Crystal & Symmetry & Functional & Remark & Result \\
\hline
monoclinic Mg$_3$N$_6$TiZr$_2$ & C2/m & r2SCAN & has imaginary modes; without LO-TO splitting & maximum zone-center phonon frequency (no LO-TO splitting) 684 cm-1 \\
tetragonal Cu$_2$CdSiTe$_4$(001) grown on cubic CaTe(100) & - & r2SCAN+rVV10 & - & work of separation 0.61 J m⁻²; closest atomic contact across the interface 2.77 Å; potential step due to the interface dipole 0.64 eV \\